According to r2SCAN+rVV10, amorphous In67Ga14Zn11Al8 oxide (remark: a learned potential made the glass) has a lattice vibrational entropy at 300 K of 2.60 k_B per atom and a zero-point energy of 63.4 meV atom⁻¹.

At the r2SCAN+rVV10 level, amorphous SiKMgOx (Si:K:Mg = 55:23:22) (remark: a learned potential made the glass) shows a lattice vibrational entropy at 300 K of 2.12 k_B per atom and a zero-point energy of 88.5 meV atom⁻¹.